Computed values

Compound; Theory; Remark; Result; experimental value
Pbcn CaNb₂O₆(110)/Fm3̄m KF(100) heterojunction; r²SCAN+rVV10 with HSE06 band edges; -; "valence band offset ΔE_v (positive if lower in KF) 1.36 eV; conduction band offset ΔE_c (positive if lower in KF) -1.75 eV"; -
I-42d AgGaS2(101) on I-42d MgGeP2(101), fit 2; r²SCAN+rVV10 with HSE06 band edges; this method missed its lab check; valence band offset ΔE_v (positive if lower in MgGeP₂) -0.47 eV; -
I4̄2d MgGeP₂(100)/P6₃/mmc MgMoN₂(101̄0) heterojunction; r²SCAN+rVV10 with HSE06 band edges; -; "valence band offset ΔE_v (positive if lower in MgMoN₂) -1.05 eV; conduction band offset ΔE_c (positive if lower in MgMoN₂) -0.24 eV"; -
P6₃/mmc MoS₂(0001)/Pbcm PbO(100) heterojunction; r²SCAN+rVV10 with HSE06 band edges; -; "valence band offset ΔE_v (positive if lower in PbO) 0.0631 eV; conduction band offset ΔE_c (positive if lower in PbO) -1.39 eV"; -
Fm-3m LiF(100) on R-3m LiCoO2(0001), fit 2; r²SCAN+rVV10 with HSE06 band edges; -; "valence band offset ΔE_v (positive if lower in LiCoO₂) -3.65 eV; conduction band offset ΔE_c (positive if lower in LiCoO₂) 3.94 eV"; the interface of LiF with LiCoO2: valence band offset = 4.5 eV (LiCoO2's edge is the higher, film)
Pnnm FeP₂(010)/P6₃mc CdSe(101̄0) heterojunction; r²SCAN+rVV10 with HSE06 band edges; -; "valence band offset ΔE_v (positive if lower in CdSe) 0.22 eV; conduction band offset ΔE_c (positive if lower in CdSe) 0.38 eV"; -
P4̄m2 Ga₂AsP(100) [zincblende (110)]/P4̄m2 InGaP₂(112) [zincblende (110)] heterojunction, lattice match 3; r²SCAN+rVV10 with HSE06 band edges; not checked against measurements; "valence band offset ΔE_v (positive if lower in InGaP₂) 0.20 eV; conduction band offset ΔE_c (positive if lower in InGaP₂) 0.18 eV"; -
P3̄m1 SrZn₂As₂(0001)/I4̄2d AgAlTe₂(110) heterojunction; r²SCAN+rVV10 with HSE06 band edges; -; "valence band offset ΔE_v (positive if lower in AgAlTe₂) 0.38 eV; conduction band offset ΔE_c (positive if lower in AgAlTe₂) -0.50 eV"; -
Pa3̄ PtP₂(110)/P6₃/mmc WS₂(0001) heterojunction; r²SCAN+rVV10 with HSE06 band edges; -; "valence band offset ΔE_v (positive if lower in WS₂) -0.29 eV; conduction band offset ΔE_c (positive if lower in WS₂) -0.03 eV"; -
R-3m RbDyS2(0001) on R-3m BaNiF6(11-20); r²SCAN+rVV10 with HSE06 band edges; 4f levels left out; "valence band offset ΔE_v (positive if lower in BaNiF₆) 3.24 eV; conduction band offset ΔE_c (positive if lower in BaNiF₆) 2.40 eV"; -
P6₃/mmc BaAgSb(101̄2)/F4̄3m CdTe(110) heterojunction; r²SCAN+rVV10 with HSE06 band edges; -; "valence band offset ΔE_v (positive if lower in CdTe) 1.05 eV; conduction band offset ΔE_c (positive if lower in CdTe) 0.116 eV"; -
F4̄3m CuCl(110)/P4̄m2 Ga₂AsP(112) [zincblende (110)] heterojunction, lattice match 2; r²SCAN+rVV10 with dielectric-dependent hybrid r²SCAN band edges; not checked against measurements; "valence band offset ΔE_v (positive if lower in Ga₂AsP) -0.81 eV; conduction band offset ΔE_c (positive if lower in Ga₂AsP) 0.39 eV"; -
Ia3̄ Gd₂O₃(110)/Fm3̄m KF(100) heterojunction; r²SCAN+rVV10 with HSE06 band edges; 4f levels left out; "valence band offset ΔE_v (positive if lower in KF) 3.17 eV; conduction band offset ΔE_c (positive if lower in KF) 0.160 eV"; -
I4̄2d AgGaTe₂(110)/P3̄m1 TiS₂(0001) heterojunction; r²SCAN+rVV10 with HSE06 band edges; -; "valence band offset ΔE_v (positive if lower in TiS₂) 0.261 eV; conduction band offset ΔE_c (positive if lower in TiS₂) 0.705 eV"; -
Fm3̄m CdO(100)/P6₃/mmc MoSe₂(0001) heterojunction; r²SCAN+rVV10 with HSE06 band edges; -; "valence band offset ΔE_v (positive if lower in MoSe₂) -0.265 eV; conduction band offset ΔE_c (positive if lower in MoSe₂) -0.788 eV"; -
I4̄2d AgAlS₂(110)/F4̄3m ZnS(110) heterojunction; DFT-HSE06; this method missed its lab check; "valence band offset ΔE_v (positive if lower in ZnS) 0.31 eV; conduction band offset ΔE_c (positive if lower in ZnS) 0.09 eV"; -